First-principles data

With r²SCAN+U, we obtain for Ruddlesden-Popper Fe2Sr3O6 an energy lowering from the trial's own spin structure to the most stable one found, whether collinear or non-collinear of 0.0 meV per magnetic atom, a frozen-geometry noncollinear (NCL) energy gain of 0.0 meV per magnetic atom, an energy gain of noncollinear order over the lowest collinear state of 0.0 meV per magnetic atom, a noncoplanar energy gain ΔE vs. the lowest collinear or coplanar spin arrangement of 0.0 meV per magnetic atom, a ΔE = E(FM) − E(lowest order, noncollinear included) of 203 meV per magnetic atom and a magnetisation with non-collinear order allowed of 0.00 T.